Calculated properties

Within r²SCAN, Al8 Sc1 Zr3 in R3m, no. 160 is found to have a convex hull distance ΔE_hull of 4 meV/atom, an E_coh of 4.74 eV atom⁻¹, a density of states at the Fermi energy of 0.42 per eV per atom, a bare Sommerfeld coefficient of 12.0 mJ/(mol K²) and a theoretical density of 4.19 g/cc.

CrTi2Se6 in C2/m was studied in r²SCAN+rVV10, where its convex hull distance ΔE_hull equals 19 meV/atom, its E_coh equals 4.39 eV atom⁻¹, its density of states at the Fermi energy equals 0.23 per eV per atom, its bare Sommerfeld coefficient equals 4.77 mJ/(mol K²) and its theoretical density equals 5.20 g/cc.

Within r²SCAN, Mn3 Na4 Pa1 Se8 in R-3m, no. 166 is found to have a convex hull distance ΔE_hull of 17 meV/atom, an E_coh of 3.78 eV atom⁻¹, a density of states at the Fermi energy of 0.20 per eV per atom, a bare Sommerfeld coefficient of 7.7 mJ/(mol K²), a theoretical density of 5.02 g/cc and an E_form (SOC) of -1.252 eV atom⁻¹.

non-crystalline Fe0.59B0.28Mo0.13 was studied in r²SCAN (remark: a learned potential made the glass), where its vibrational entropy at 300 K equals 2.79 k_B per atom and its zero-point energy per atom equals 54.0 meV/atom.

Ag1 Al3 in Pmmm, no. 47 was studied in PET-OMAD-S (machine-learned potential), where its lowest zone-centre optic mode frequency (negative when imaginary) equals 103.2 cm^-1, its average linear CTE at 300 K equals 19.15 10⁻⁶/K, its mode-averaged Grüneisen parameter at T = 300 K equals 2.146, its isobaric heat capacity at 300 K equals 96.48 J/(mol K) and its entropy S at T = 298.15 K equals 129.12 J/(mol K).

Within r²SCAN+rVV10, silicon barium boron yttrium oxynitride glass (Si0.84Ba0.06B0.05Y0.05O1.328N0.375) (remark: a learned potential made the glass) is found to have a vibrational entropy at 300 K of 1.72 k_B per atom and a zero-point energy per atom of 103 meV/atom.

NiPdZn2As2 in P-4m2 (+1.5% uniaxial strain along [100]) was studied in PBEsol+DMFT, where its electronic specific-heat coefficient γ equals 5.310 mJ/(mol K²).

K1 O6 Te1 W1 in P-31c, no. 163 was studied in r²SCAN, where its convex hull distance ΔE_hull equals 117 meV/atom, its E_coh equals 4.87 eV atom⁻¹, its density of states at the Fermi energy equals 0.18 per eV per atom, its bare Sommerfeld coefficient equals 3.78 mJ/(mol K²), its theoretical density equals 5.14 g/cc and its E_form (SOC) equals -1.733 eV atom⁻¹.

Within r²SCAN, Ir1 La1 Rh2 in R-3m, no. 166 is found to have a convex hull distance ΔE_hull of 50 meV/atom, an E_coh of 6.01 eV atom⁻¹, a density of states at the Fermi energy of 0.89 per eV per atom, a bare Sommerfeld coefficient of 8.40 mJ/(mol K²), a theoretical density of 12.21 g/cc and an E_form (SOC) of -0.535 eV atom⁻¹.

Within r²SCAN, Al2 C2 Nb3 Ti1 in P3m1, no. 156 is found to have a convex hull distance ΔE_hull of 9 meV/atom, an E_coh of 6.46 eV atom⁻¹, a density of states at the Fermi energy of 0.38 per eV per atom, a bare Sommerfeld coefficient of 7.20 mJ/(mol K²) and a theoretical density of 5.85 g/cc.

Au1 C1 Nb2 in R3m, no. 160 was studied in r²SCAN, where its convex hull distance ΔE_hull equals 28 meV/atom, its E_coh equals 6.42 eV atom⁻¹, its density of states at the Fermi energy equals 0.68 per eV per atom, its bare Sommerfeld coefficient equals 6.44 mJ/(mol K²), its theoretical density equals 10.96 g/cc and its E_form (SOC) equals -0.457 eV atom⁻¹.

Ti2 W1 in I4/mmm, no. 139 was studied in PBEsol+DMFT, where its electronic specific-heat coefficient γ equals 14.511 mJ/(mol K²).